Computed values

Within DFT (r2SCAN), N3NaSi2 (space group No. 144) is found to have a D_calc of 3.20 g/cm^3, a ΔE vs. competing phases of 36 meV/atom and a cohesive energy of 5.31 eV per atom.

Within DFT-PBEsol, Al2Co4CrV (space group No. 166) is found to have a D_calc of 7.174 g/cm^3, a mean nearest-neighbour (NN) spacing of 2.431 Å, a length of lattice vector a of 4.007 Å, a c of 19.61 Å and an average distance from the V site to its 8 nearest neighbors of 2.436 Å.

Li2MgSnTe4 (space group No. 82) was studied in r2SCAN+rVV10, where its D_calc equals 4.27 g/cm^3, its ΔE vs. competing phases equals 14 meV/atom and its cohesive energy equals 3.08 eV per atom.

Within DFT (r2SCAN), N3ScTi2 (space group No. 164) is found to have a D_calc of 5.05 g/cm^3, a ΔE vs. competing phases of 0 meV/atom, a cohesive energy of 6.65 eV per atom and a D(E_F) of 0.32 per eV per atom.

AuNbSbTe4 (space group No. 143) was studied in r2SCAN+rVV10, where its D_calc equals 7.53 g/cm^3, its ΔE vs. competing phases equals 99 meV/atom, its cohesive energy equals 3.55 eV per atom and its D(E_F) equals 0.48 per eV per atom.

GeSe glass (atomic ratio Ge:Se = 22:78) was studied in r2SCAN+rVV10 (remark: a learned potential made the glass), where its material density equals 4.185 g/cm^3, its Young's modulus of elasticity equals 13.141 GPa, its CN_avg equals 2.440, its mean bond distance equals 2.375 Å and its formation energy equals -0.116 eV per atom.

LaNi (space group No. 63) was studied in DFT (r2SCAN), where its D_calc equals 7.20 g/cm^3, its ΔE vs. competing phases equals -18 meV/atom and its D(E_F) equals 0.78 per eV per atom.

Within optB86b-vdW, AlCl3O9S3 (space group No. 147) is found to have a D_calc of 2.14 g/cm^3 and a ΔE vs. competing phases of 29 meV/atom.

Within DFT (r2SCAN), non-crystalline NiZrCu (atomic ratio Ni:Zr:Cu = 59:34:7) (remark: a learned potential made the glass) is found to have a material density of 8.030 g/cm^3 and a formation energy of -0.306 eV per atom.

Sb2SiTe4 (space group No. 166) was studied in HSE06+D3, where its D_calc equals 6.59 g/cm^3 and its ΔE vs. competing phases equals 82 meV/atom.

Within hybrid DFT (HSE06), LuO8Ta2Y (space group No. 5) is found to have a D_calc of 8.654 g/cm^3, a mean nearest-neighbour (NN) spacing of 1.955 Å, a length of lattice vector a of 6.939 Å, a b of 10.91 Å, a c of 5.035 Å and a ∠(a, c) of the conventional cell of 130.6 °.

Be2Al2O5 (space group Cm) was studied in DFT (r2SCAN), where its D_calc equals 2.87 g/cm^3, its ΔE vs. competing phases equals 160 meV/atom and its cohesive energy equals 6.24 eV per atom.

Within DFT (r2SCAN), Ba2Pd4In3Bi (space group P-4m2) is found to have a D_calc of 8.27 g/cm^3.

Within r2SCAN+rVV10, Br4Cl2ScY (space group No. 12) is found to have a D_calc of 3.59 g/cm^3 and a cohesive energy of 4.33 eV per atom.

As2GeMg (space group No. 33) was studied in DFT (r2SCAN), where its D_calc equals 4.14 g/cm^3, its ΔE vs. competing phases equals 12 meV/atom and its cohesive energy equals 3.19 eV per atom.

Within DFT-PBEsol, Cu7Nb (space group No. 225) is found to have a D_calc of 8.944 g/cm^3, a mean nearest-neighbour (NN) spacing of 2.604 Å, a length of lattice vector a of 7.364 Å and an average distance from the Cu site to its 12 nearest neighbors of 2.604 Å.

When CoO (Fm-3m) is measured, the cohesive energy is 911.8 kJ/mol (standard enthalpy of atomisation at 298 K). When CoO (cubic, Fm-3m) is measured, the density is 6470 kg/m³ (298 K). Within DFT (r2SCAN), zinc-blende CoO is found to have a D_calc of 5.46 g/cm^3, a ΔE vs. competing phases of 75 meV/atom and a cohesive energy of 4.90 eV per atom.

Within r2SCAN+rVV10, GeTeSe glass (atomic ratio Ge:Te:Se = 31:37:32) (remark: a learned potential made the glass) is found to have a material density of 4.905 g/cm^3, a Young's modulus of elasticity of 18.877 GPa, a CN_avg of 2.630, a mean bond distance of 2.527 Å and a formation energy of -0.066 eV per atom.

Within r2SCAN+rVV10, Hf22.4Lu5.2Al4.1Ta2.8O65.6 glass (remark: a learned potential made the glass) is found to have a material density of 8.823 g/cm^3, a Young's modulus of elasticity of 146.423 GPa, an average cation coordination of 6.171, a mean bond distance of 2.093 Å and a formation energy of -3.631 eV per atom.

inverse Heusler Mn2CoSi (space group F-43m) was studied in DFT (r2SCAN), where its D_calc equals 7.30 g/cm^3, its ΔE vs. competing phases equals 71 meV/atom, its cohesive energy equals 4.28 eV per atom and its D(E_F) equals 0.46 per eV per atom.

Within r2SCAN+U, O10Tc2V3 (space group No. 136) is found to have a D_calc of 5.46 g/cm^3.

Within DFT (r2SCAN), Ga5N2PBi2 (space group R3m) is found to have a D_calc of 6.843 g/cm^3, a mean nearest-neighbour (NN) spacing of 2.258 Å, a length of lattice vector a of 3.283 Å, a c of 64.39 Å and an average distance from the Bi site to its 4 nearest neighbors of 3.151 Å.

Within r2SCAN+rVV10, GeSiTeSe glass (atomic ratio Ge:Si:Te:Se = 50:14:15:21) (remark: a learned potential made the glass) is found to have a material density of 4.77 g/cm^3.

La2Fe2Te5 (space group Cmc21) was studied in DFT (r2SCAN), where its D_calc equals 6.63 g/cm^3, its ΔE vs. competing phases equals 74 meV/atom and its cohesive energy equals 4.21 eV per atom.

Within r2SCAN+U, Mg2MnO8P2 (space group No. 14) is found to have a D_calc of 2.96 g/cm^3 and a ΔE vs. competing phases of 4 meV/atom.

GaNbSn2 (space group No. 122) was studied in r2SCAN+rVV10, where its D_calc equals 7.55 g/cm^3, its ΔE vs. competing phases equals 616 meV/atom, its cohesive energy equals 3.75 eV per atom and its D(E_F) equals 0.70 per eV per atom.

In experiments on NV2 (P-31m), the density is 5.99 g/cm³. NV2 (space group No. 58) was studied in DFT (r2SCAN), where its D_calc equals 6.223 g/cm^3, its mean nearest-neighbour (NN) spacing equals 1.973 Å, its length of lattice vector a equals 4.455 Å, its b equals 4.955 Å, its c equals 2.801 Å and its average distance from the V site to its 3 nearest neighbors equals 1.985 Å.

Within r2SCAN+rVV10, ZrAs2O5 (space group C2/m) is found to have a D_calc of 5.39 g/cm^3, a ΔE vs. competing phases of 103 meV/atom and a cohesive energy of 5.43 eV per atom.

H2SiCO (space group No. 83) was studied in r2SCAN+rVV10, where its D_calc equals 1.93 g/cm^3, its ΔE vs. competing phases equals 39 meV/atom and its cohesive energy equals 5.08 eV per atom.

F7Pb2Sb (space group No. 36) was studied in DFT (r2SCAN), where its D_calc equals 6.90 g/cm^3, its ΔE vs. competing phases equals 8 meV/atom and its cohesive energy equals 3.97 eV per atom.

Sc6Hf2WC8 (space group Cm) was studied in DFT (r2SCAN), where its D_calc equals 6.65 g/cm^3, its ΔE vs. competing phases equals 26 meV/atom, its cohesive energy equals 6.93 eV per atom and its D(E_F) equals 0.05 per eV per atom.

Al5IrNi3Ru (space group No. 8) was studied in DFT (r2SCAN), where its D_calc equals 7.449 g/cm^3, its mean nearest-neighbour (NN) spacing equals 2.436 Å, its length of lattice vector a equals 11.40 Å, its b equals 3.977 Å, its c equals 7.002 Å and its ∠(a, c) of the conventional cell equals 121.9 °.